First-principles data

H18Mg3Mo2 (P-3) by r²SCANh -> average E_des (full H2 desorption) 0.34 eV per molecule, maximum mass loss as H2 6.41 %